Simulation summary

Calculations on Ag2PbGeS4 (space group Aem2, No. 39) with PET-MAD-S 1.6 (machine-learned potential) yield a unit-cell volume (32 atoms) of 792.5 Å³.
Calculations on Hg5S3Se2 (space group I-4m2) with r2SCAN meta-GGA yield a unit cell volume (20 atoms) of 548.1 Å³.
Calculations on PaScTc2 (space group Fm-3m) with r2SCAN+rVV10 yield a volume of the conventional unit cell (Z = 4) of 290.7 Å³.
Calculations on ordered MgGe0.5Si0.5N2 (space group Pc, No. 7) with DFT (PBEsol) yield a cell volume of 179.2 Å³, a number of atoms in the cell of 16 and a volume per atom of 11.20 Å³.
Calculations on ordered Mg0.4Zn0.6S0.8Se0.2 (space group I-4m2, No. 119) with HSE06 hybrid DFT yield a volume of the unit cell (20 atoms) of 433.2 Å³.
With r2SCAN+U, we obtain for FeCrF6 (space group P312, No. 149) a volume of the conventional unit cell (Z = 1) of 90.56 Å³ and a volume per atom of 11.32 Å³.
Calculations on Au3Cu3Ga (space group P63/m, No. 176) with PET-OMat-S (machine-learned potential) yield a cell volume (14 atoms) of 211.8 Å³.
Calculations on CrMoO4 (space group C2/m) with r2SCAN+U yield a unit cell volume (24 atoms) of 249.6 Å³.
With DFT (PBE), we obtain for lithium iron arsenide (space group P4/nmm, No. 129) a unit cell volume (Z = 2) of 87.71 Å³.
With rVV10, we obtain for BiSb3P4Se4 (space group P1, No. 1) a volume of the conventional unit cell (12 atoms) of 348.8 Å³.
Calculations on Ga4NAs2Sb (space group I-42m, No. 121) with MACE-MPA-0 (machine-learned potential) yield a volume of the unit cell of 341.1 Å³, a number of atoms in the cell of 16 and a volume per atom of 21.32 Å³.
With r2SCAN meta-GGA, we obtain for Pb5S4Se (space group I4/m, No. 87) a unit-cell volume of 544.5 Å³ and a number of formula units Z of 2.